First-principles data

C$_2$H$_2$N$_4$O$_{12}$ in #14 by r2SCAN+rVV10 -> ΔE(VB1–VB2) 0.05 eV
Co$_3$Ni$_3$V$_2$ in #47 by r2SCAN -> net magnetization 0.10 T, spin polarization ratio at the Fermi level -91 %
NbSiTa in #127 by r2SCAN -> cell volume per atom 16.2 Å³ per atom
a-O-La-Si (18.2 at.% La and 18.2 at.% Si, balance O), Gd at the La position, arithmetic mean over sites by HSE06 (remark: this method missed its lab check; a learned potential made the glass) -> E$_{vert}$(+1→0) referenced to the valence band maximum 2.60 eV, vertical charge transition level below the CBM, charge +1 to 0 3.34 eV